Crystal	Symmetry	Theory	Result
MgMnP2O7	P-1	r2SCAN+U	stiffness matrix element C11 212 GPa; stiffness matrix element C12 64.1 GPa; stiffness matrix element C13 41.1 GPa; stiffness matrix element C22 131 GPa; stiffness matrix element C23 12.4 GPa; stiffness matrix element C33 104 GPa
erbium tungsten carbide ErWC₂	Pnma, #62	DFT (r2SCAN)	stiffness matrix element C11 409 GPa; stiffness matrix element C12 135 GPa; stiffness matrix element C13 149 GPa; stiffness matrix element C22 335 GPa; stiffness matrix element C23 152 GPa; stiffness matrix element C33 408 GPa
Mg₈InGa₂ intermetallic	P1̄, #2	DFT (r2SCAN)	stiffness matrix element C44 20.5 GPa; stiffness matrix element C55 21.4 GPa; stiffness matrix element C66 18.9 GPa; stiffness matrix element C14 2.0 GPa; stiffness matrix element C15 2.3 GPa; stiffness matrix element C16 -2.7 GPa
C₂₂H₁₈CuEr₂N₂O₁₈	P1̄, #2	r2SCAN+rVV10	stiffness matrix element C45 0.8 GPa; stiffness matrix element C46 6.2 GPa; stiffness matrix element C56 5.0 GPa
SrGeO₃	P2₁/c, #14	DFT (r2SCAN)	stiffness matrix element C46 14.1 GPa
Ag₂MgSiS₄	I4̄2m, #121	DFT (r2SCAN)	stiffness matrix element C11 80.2 GPa; stiffness matrix element C12 57.1 GPa; stiffness matrix element C13 55.0 GPa; stiffness matrix element C33 83.1 GPa; stiffness matrix element C44 21.4 GPa; stiffness matrix element C66 24.9 GPa
BaMn3(PO4)3	Imma	r2SCAN+U	stiffness matrix element C44 33.1 GPa; stiffness matrix element C55 44.0 GPa; stiffness matrix element C66 47.6 GPa
La₂Mg₄NiRu intermetallic	Amm2, #38	DFT (r2SCAN)	stiffness matrix element C11 74.9 GPa; stiffness matrix element C12 53.1 GPa; stiffness matrix element C13 32.0 GPa; stiffness matrix element C22 74.5 GPa; stiffness matrix element C23 46.5 GPa; stiffness matrix element C33 64.0 GPa
Ti₂Co₂IrPtAl₂	P4̄m2, #115	DFT (r2SCAN)	stiffness matrix element C11 350 GPa; stiffness matrix element C12 91.4 GPa; stiffness matrix element C13 156 GPa; stiffness matrix element C33 283 GPa; stiffness matrix element C44 132 GPa; stiffness matrix element C66 66.3 GPa
Ru₂Rh₃Pt₂ intermetallic	C2/m, #12	DFT (r2SCAN)	stiffness matrix element C44 198 GPa; stiffness matrix element C55 150 GPa; stiffness matrix element C66 203 GPa; stiffness matrix element C15 -34.5 GPa; stiffness matrix element C25 0.8 GPa; stiffness matrix element C35 32.7 GPa
MnRhZn₆ intermetallic	Fm3̄m, #225	DFT (r2SCAN)	stiffness matrix element C11 163 GPa; stiffness matrix element C12 102 GPa; stiffness matrix element C44 74.4 GPa
zinc manganese gallium sulfide ZnMnGa₄S₈	C2, #5	DFT (r2SCAN)	stiffness matrix element C46 0.0 GPa
manganese nickel phosphide Mn₃NiP₂	Pmc2₁, #26	DFT (r2SCAN)	stiffness matrix element C44 73.4 GPa; stiffness matrix element C55 60.7 GPa; stiffness matrix element C66 71.4 GPa
CaB₂S₃O₁₃	P2₁/m, #11	DFT (r2SCAN)	stiffness matrix element C46 11.1 GPa
SrCu(OH)₄·H₂O	P2/c, #13	DFT (r2SCAN)	stiffness matrix element C46 -1.1 GPa
CaMgPtGa intermetallic	C2/m, #12	DFT (r2SCAN)	stiffness matrix element C11 79.8 GPa; stiffness matrix element C12 46.2 GPa; stiffness matrix element C13 29.0 GPa; stiffness matrix element C22 98.0 GPa; stiffness matrix element C23 67.6 GPa; stiffness matrix element C33 91.7 GPa
TaNiAu2	P4mm	DFT (r2SCAN)	stiffness matrix element C11 201 GPa; stiffness matrix element C12 168 GPa; stiffness matrix element C13 172 GPa; stiffness matrix element C33 207 GPa; stiffness matrix element C44 64.7 GPa; stiffness matrix element C66 37.6 GPa
rhodium zinc silicide Rh₄ZnSi₂	P4/mmm, #123	DFT (r2SCAN)	stiffness matrix element C11 360 GPa; stiffness matrix element C12 174 GPa; stiffness matrix element C13 144 GPa; stiffness matrix element C33 414 GPa; stiffness matrix element C44 78.5 GPa; stiffness matrix element C66 128 GPa
C₁₁H₁₀N₂O₅	P1̄, #2	r2SCAN+rVV10	stiffness matrix element C11 23.2 GPa; stiffness matrix element C12 8.5 GPa; stiffness matrix element C13 14.5 GPa; stiffness matrix element C22 24.7 GPa; stiffness matrix element C23 12.7 GPa; stiffness matrix element C33 21.1 GPa
Sr3CaMg	C2/m	DFT (r2SCAN)	stiffness matrix element C44 15.9 GPa; stiffness matrix element C55 10.6 GPa; stiffness matrix element C66 12.8 GPa; stiffness matrix element C15 -4.3 GPa; stiffness matrix element C25 -2.3 GPa; stiffness matrix element C35 5.7 GPa
Ca₈Al₃ intermetallic	P1̄, #2	DFT (r2SCAN)	stiffness matrix element C11 52.6 GPa; stiffness matrix element C12 17.4 GPa; stiffness matrix element C13 14.8 GPa; stiffness matrix element C22 51.5 GPa; stiffness matrix element C23 12.5 GPa; stiffness matrix element C33 57.4 GPa
barium yttrium chromium oxide BaYCrO₄	Pnma, #62	r2SCAN+U	stiffness matrix element C44 77.2 GPa; stiffness matrix element C55 70.5 GPa; stiffness matrix element C66 68.6 GPa
MnAl₂TeO₈	Cmmm, #65	r2SCAN+U	stiffness matrix element C11 618 GPa; stiffness matrix element C12 23.5 GPa; stiffness matrix element C13 101 GPa; stiffness matrix element C22 340 GPa; stiffness matrix element C23 160 GPa; stiffness matrix element C33 516 GPa
lanthanum manganese zirconium sulfide La₂MnZrS₆	P2₁/c, #14	DFT (r2SCAN)	stiffness matrix element C11 98.0 GPa; stiffness matrix element C12 58.0 GPa; stiffness matrix element C13 49.5 GPa; stiffness matrix element C22 133 GPa; stiffness matrix element C23 60.3 GPa; stiffness matrix element C33 118 GPa
bismuth rhodium sulfide BiRhS	P2₁3, #198	DFT (r2SCAN)	stiffness matrix element C11 232 GPa; stiffness matrix element C12 63.0 GPa; stiffness matrix element C44 57.8 GPa
strontium titanium palladium arsenide Sr₂TiPd₃As₄	P4̄m2, #115	DFT (r2SCAN)	stiffness matrix element C11 136 GPa; stiffness matrix element C12 53.4 GPa; stiffness matrix element C13 76.5 GPa; stiffness matrix element C33 127 GPa; stiffness matrix element C44 32.4 GPa; stiffness matrix element C66 27.3 GPa
titanium aluminum antimonide Ti₂AlSb₃	P4̄m2, #115	DFT (r2SCAN)	stiffness matrix element C11 186 GPa; stiffness matrix element C12 68.3 GPa; stiffness matrix element C13 46.3 GPa; stiffness matrix element C33 193 GPa; stiffness matrix element C44 66.2 GPa; stiffness matrix element C66 103 GPa
Nb2N	Pnnm	DFT (r2SCAN)	stiffness matrix element C11 414 GPa; stiffness matrix element C12 175 GPa; stiffness matrix element C13 205 GPa; stiffness matrix element C22 458 GPa; stiffness matrix element C23 164 GPa; stiffness matrix element C33 415 GPa
Ba2Ni3As4	Fmmm	DFT (r2SCAN)	stiffness matrix element C44 4.5 GPa; stiffness matrix element C55 25.3 GPa; stiffness matrix element C66 24.6 GPa
zirconium tantalum carbide Zr₅TaC₆	C2/m, #12	DFT (r2SCAN)	stiffness matrix element C44 196 GPa; stiffness matrix element C55 194 GPa; stiffness matrix element C66 188 GPa; stiffness matrix element C15 -9.6 GPa; stiffness matrix element C25 10.0 GPa; stiffness matrix element C35 -0.2 GPa
SrCaPt₂Sn₄ intermetallic	Amm2, #38	DFT (r2SCAN)	stiffness matrix element C11 100 GPa; stiffness matrix element C12 77.7 GPa; stiffness matrix element C13 36.0 GPa; stiffness matrix element C22 136 GPa; stiffness matrix element C23 42.9 GPa; stiffness matrix element C33 78.9 GPa
vanadium chromium indium carbide V₃CrIn₂C₂	P3m1, #156	DFT (r2SCAN)	stiffness matrix element C11 279 GPa; stiffness matrix element C12 59.9 GPa; stiffness matrix element C13 86.7 GPa; stiffness matrix element C33 257 GPa; stiffness matrix element C44 95.3 GPa; stiffness matrix element C14 3.8 GPa